Simulation summary

compound  theory  remark  result  observed
Pt(111)/BaMoO3(111) interface, coincidence cell 2  r2SCAN+rVV10  -  work of separation 4.01 J m-2; shortest interatomic distance across the interface 2.56 Å; contact potential difference Φ(Pt) − Φ(BaMoO3) 1.77 eV  -
Pd(001) on ZnO(10−10) (wurtzite structure)  r2SCAN+rVV10  this method failed a lab check: a work of adhesion's change between two substrates  work of separation 1.92 J m-2; work of adhesion Wad (at most 2γ_metal) 1.92 J m-2; Young's contact angle 94.9 deg  -
ThN(100)/FeAs2(101) interface  r2SCAN+rVV10  this method failed a lab check: work of separation  work of separation 2.63 J m-2  -
Ia-3 Mg3P2(100) on Pnnm OsAs2(101)  r2SCAN+rVV10  -  work of separation 1.74 J m-2; shortest interatomic distance across the interface 2.25 Å; interface dipole potential -0.58 eV  -
rutile-structured TiO2(101)/Au(111) interface  r2SCAN+rVV10  this method failed a lab check: a work of adhesion's change between two substrates  work of separation 0.64 J m-2; work of adhesion Wad (at most 2γ_metal) 0.64 J m-2; Young's contact angle 119 deg  Au on TiO2: work of adhesion 0.71 J/m² ((110) face, solid metal particles, ultrahigh vacuum, HRSEM particle shape)
W2C(010)/Pt5Se4(10-2) interface  r2SCAN+rVV10  -  work of separation 2.74 J m-2; shortest interatomic distance across the interface 2.01 Å  -
Fd-3m LaRh2(100) on P21/c La2Si2O7(011)  r2SCAN+rVV10  this method failed a lab check: work of separation  work of separation 1.95 J m-2  -
LiBr(100)/CuSbS2(001) interface  r2SCAN+rVV10  -  work of separation 0.306 J m-2; shortest interatomic distance across the interface 2.68 Å; interface dipole potential 0.0995 eV  -
CuAl2(110)/GaGeTe(0001) interface  r2SCAN+rVV10  this method failed a lab check: work of separation  work of separation 0.39 J m-2  -
Fm-3m RbF(100) on Fm-3m YN(100)  r2SCAN+rVV10  -  work of separation 0.336 J m-2; shortest interatomic distance across the interface 2.45 Å; interface dipole potential -2.22 eV  -
InGaAs2(100) [zincblende (110)]/ZnSnAs2(110) interface  r2SCAN+rVV10  -  work of separation 1.57 J m-2; shortest interatomic distance across the interface 2.43 Å; interface dipole energy 0.06 eV  -
Cmce Ga(111) on P-6m2 LiPd(10-11)  r2SCAN+rVV10  -  work of separation 2.23 J m-2; shortest interatomic distance across the interface 2.45 Å; contact potential difference Φ(Ga) − Φ(LiPd) 0.59 eV  -
CaCN2(01-12)/ZnO(11-20) interface  r2SCAN+rVV10  -  work of separation 0.817 J m-2; shortest interatomic distance across the interface 2.02 Å; interface dipole potential -0.833 eV  -
Ni(111) on Ga2O3(01−12) (corundum structure)  r2SCAN+rVV10  this method failed a lab check: a work of adhesion's change between two substrates  work of separation 1.96 J m-2; work of adhesion Wad (at most 2γ_metal) 1.96 J m-2; Young's contact angle 102 deg  -
tetragonal MoO2(101)/TeO2(100) interface  r2SCAN+rVV10  this method failed a lab check: work of separation  work of separation 1.25 J m-2  -
P63/mcm Hf5Al3N(10-10) on Fd-3m CoCr2O4(110)  r2SCAN+rVV10  this method failed a lab check: work of separation  work of separation 3.35 J m-2  -